Computed values

| Formula | Space group | Method | Compression modulus [GPa] |
|---|---|---|---|
| MgPt$_{2}$Ga$_{2}$ | Pmmn, #59 | r²SCAN | 134 |